Calculated properties

Within r²SCAN, Sc3Hf2ZrN6 (space group C2/m, #12) is found to have a VLT (10 nm film) of 90 %, a bandwidth of hyperbolic dispersion of 0.00 eV and an average interband contribution to Im(ε) in the 800–2500 nm range of 2.3.
La6IrPt5 (space group C2/m, #12) was studied in r²SCAN, where its VLT (10 nm film) equals 37 %, its bandwidth of hyperbolic dispersion equals 0.00 eV and its average interband contribution to Im(ε) in the 800–2500 nm range equals 6.3.
In2CrF4 (space group I4/mmm, #139) was studied in r2SCAN+U, where its VLT (10 nm film) equals 92 %, its bandwidth of hyperbolic dispersion equals 0.00 eV and its average interband contribution to Im(ε) in the 800–2500 nm range equals 1.2.
Within r²SCAN, Cu2As (space group P4/nmm, #129) is found to have a VLT (10 nm film) of 48 %, a bandwidth of hyperbolic dispersion of 0.00 eV and an average interband contribution to Im(ε) in the 800–2500 nm range of 21.